Calculated properties

When Al on Zn's site next to Hf on In's site in InGaZnO4 (space group P2/m) (an ordered alloy) is calculated with DFT-HSE06 (remark: shallow levels aren't counted), the only stable charge is 2 e. When a defect pair of Ga at a substitutional site and P at a substitutional site in diamond-cubic Ge is calculated with DFT-HSE06 (remark: shallow levels aren't counted), the only stable charge is 0 e.